First-principles data

SG4 gives full-Heusler TiFe2Ge (space group Fm-3m) a Hill shear modulus of 140.7 GPa, a VRH-averaged elastic modulus E of 351.7 GPa, an elastic tensor component C11 of 419.7 GPa, an elastic tensor component C12 of 141.9 GPa, an elastic tensor component C44 of 141.9 GPa and a Poisson's ratio (Voigt–Reuss–Hill average) of 0.250.
PET-OMAD-S (machine-learned potential) predicts that Sc4AuAg2Al (space group R-3m) has a Hill shear modulus of 34.18 GPa, a VRH-averaged elastic modulus E of 90.99 GPa, an elastic tensor component C11 of 148.2 GPa, an elastic tensor component C12 of 69.63 GPa, an elastic tensor component C13 of 51.14 GPa and an elastic tensor component C33 of 168.4 GPa.
PET-MAD-S 1.6 (machine-learned potential) gives PtRh2 (space group I4/mmm) a Hill shear modulus of 123.2 GPa, a VRH-averaged elastic modulus E of 315.9 GPa, an elastic tensor component C11 of 409.8 GPa, an elastic tensor component C12 of 135.8 GPa, an elastic tensor component C13 of 179.1 GPa and an elastic tensor component C33 of 367.0 GPa.
SevenNet-l3i5 (machine-learned potential) predicts that BaScGa (space group P4/nmm) (remark: doubtful: it relaxed to a cell whose proportions differ from the given one's by over 8%) has a Hill shear modulus of 12.50 GPa, a VRH-averaged elastic modulus E of 32.39 GPa, an elastic tensor component C11 of 53.07 GPa, an elastic tensor component C12 of 16.32 GPa, an elastic tensor component C13 of 21.68 GPa and an elastic tensor component C33 of 25.74 GPa.
PET-OMat-S (machine-learned potential) predicts that Fe6SbSi (space group P4/mmm) has a Hill shear modulus of 74.75 GPa, a VRH-averaged elastic modulus E of 196.6 GPa, an elastic tensor component C11 of 302.8 GPa, an elastic tensor component C12 of 71.90 GPa, an elastic tensor component C13 of 155.8 GPa and an elastic tensor component C33 of 222.8 GPa.
PET-MAD-S 1.6 (machine-learned potential) gives LaRhGa4Si2 (space group P4/mmm) (at the lattice parameters of LaRhAl4Si2) a Hill shear modulus of 40.61 GPa, a VRH-averaged elastic modulus E of 106.2 GPa, an elastic tensor component C11 of 155.8 GPa, an elastic tensor component C12 of 60.75 GPa, an elastic tensor component C13 of 73.89 GPa and an elastic tensor component C33 of 105.6 GPa.
SevenNet-l3i5 (machine-learned potential) gives SnCSi (space group Imm2) a Hill shear modulus of 42.44 GPa, a VRH-averaged elastic modulus E of 112.1 GPa, a Poisson's ratio (Voigt–Reuss–Hill average) of 0.321, a Vickers hardness (empirical model) of 6.408 GPa, a polycrystalline longitudinal elastic wave velocity vl of 5.619 km/s and a speed of sound (shear waves, polycrystal) of 2.886 km/s.
PET-OMat-S (machine-learned potential) gives Cd3GeN (space group Pm-3m) a Hill shear modulus of 4.46 GPa, a VRH-averaged elastic modulus E of 13.09 GPa, an elastic tensor component C11 of 78.82 GPa, an elastic tensor component C12 of 60.62 GPa, an elastic tensor component C44 of 2.65 GPa and a Poisson's ratio (Voigt–Reuss–Hill average) of 0.467.
PBEsol gives Ga2Al4AsSb5 (space group P3m1) a Hill shear modulus of 31.01 GPa, a VRH-averaged elastic modulus E of 78.41 GPa, an elastic tensor component C11 of 102.0 GPa, an elastic tensor component C12 of 34.89 GPa and an elastic tensor component C13 of 29.11 GPa.
PET-OMAD-S (machine-learned potential) predicts that ZrVPd2Si4 (space group Pmmm) has a Hill shear modulus of 42.53 GPa, a VRH-averaged elastic modulus E of 117.3 GPa, a Poisson's ratio (Voigt–Reuss–Hill average) of 0.379, a polycrystalline longitudinal elastic wave velocity vl of 5.642 km/s, a speed of sound (shear waves, polycrystal) of 2.491 km/s and a Debye temperature ΘD from the average sound velocity of 346.1 K.
HSE06 gives In2GaAlP2As2 (space group C2) a Hill shear modulus of 40.54 GPa, a VRH-averaged elastic modulus E of 102.3 GPa, an enthalpy of mixing ΔH_mix from the Fmm2 end members Ga3AlP2As2 and In3AlP2As2 of 2.993 meV atom⁻¹, a Poisson's ratio (Voigt–Reuss–Hill average) of 0.262, a Vickers hardness (empirical model) of 6.121 GPa and a polycrystalline longitudinal elastic wave velocity vl of 5.204 km/s.
PBEsol gives BaAl2Sn2O8 (space group P-3) a Hill shear modulus of 21.66 GPa, a VRH-averaged elastic modulus E of 59.28 GPa, an elastic tensor component C11 of 115.1 GPa, an elastic tensor component C12 of 67.51 GPa and an elastic tensor component C13 of 53.18 GPa.
MACE-MPA-0 (machine-learned potential) gives W2Co4CuNi (space group P4/nmm) a Hill shear modulus of 116.9 GPa, a VRH-averaged elastic modulus E of 304.3 GPa, an elastic tensor component C11 of 350.9 GPa, an elastic tensor component C12 of 208.7 GPa, an elastic tensor component C13 of 205.1 GPa and an elastic tensor component C33 of 362.8 GPa.
PET-OMat-S (machine-learned potential) gives CoNi4Cu2 (space group C2/m) a Hill shear modulus of 81.03 GPa, a VRH-averaged elastic modulus E of 212.3 GPa, a Poisson's ratio (Voigt–Reuss–Hill average) of 0.310, a polycrystalline longitudinal elastic wave velocity vl of 5.706 km/s, a speed of sound (shear waves, polycrystal) of 2.993 km/s and a Debye temperature ΘD from the average sound velocity of 447.6 K.
PET-OMat-S (machine-learned potential) gives Rh4NiPtAl6 (space group P4/mmm) a Hill shear modulus of 67.12 GPa, a VRH-averaged elastic modulus E of 179.3 GPa, an elastic tensor component C11 of 262.3 GPa, an elastic tensor component C12 of 120.2 GPa, an elastic tensor component C13 of 166.5 GPa and an elastic tensor component C33 of 207.2 GPa.
PET-OMAD-S (machine-learned potential) predicts that Al2CO (space group I-42d) has a Hill shear modulus of 74.11 GPa, a VRH-averaged elastic modulus E of 192.2 GPa, an elastic tensor component C11 of 195.4 GPa, an elastic tensor component C12 of 143.8 GPa, an elastic tensor component C13 of 121.9 GPa and an elastic tensor component C33 of 255.8 GPa.